Calculated properties

Formula & Symmetry & System & Method & Remark & Result & observed \\
\hline
Ti2AuGa5 & P4/mmm, no. 123 & (112) face & RPBE & - & ΔE_H (RPBE) 0.04 eV & - \\
BaGeB2Se6 & P1, no. 1 & - & r²SCAN & - & B/G ratio 1.72; longitudinal sound velocity vL 3.69 km/s; transverse acoustic velocity 2.11 km/s; average sound speed v_avg 2.34 km/s; Debye temp. 244 K; κL,min 0.54 W/mK & - \\
La7ScMo6O30 & R-3, no. 148 & - & r2SCAN+U & - & ΔHf -2.95 eV atom⁻¹ & - \\
YbNiAl2 & Cmcm, no. 63 & - & r²SCAN & metallic, and in good metals electrons carry most of the heat & B/G ratio 1.55; longitudinal sound velocity vL 4.66 km/s; transverse acoustic velocity 2.75 km/s; average sound speed v_avg 3.04 km/s; Debye temp. 349 K; κL,min 0.84 W/mK & - \\
NaWF6 & P-1, no. 2 & - & r2SCAN+U+rVV10 & - & ΔHf -2.87 eV atom⁻¹ & NaWF6 (phase not stated): formation enthalpy -2.864 eV/atom (single crystal) \\
NaAlAsH & P6_3mc, no. 186 & constrained to the NaAlPH lattice & CAM-B3LYP & - & computed Eg 5.39 eV & - \\
CaPtTeO6 & P312 & - & r²SCAN & signs depend on the cell's orientation & electro-optic tensor element r22 -0.48 pm/V; electro-optic tensor element r41 -0.09 pm/V & - \\
Ba3AcMn2O8 & Amm2, no. 38 & - & r2SCAN+U & - & computed insulating-spin bandgap 3.20 eV & - \\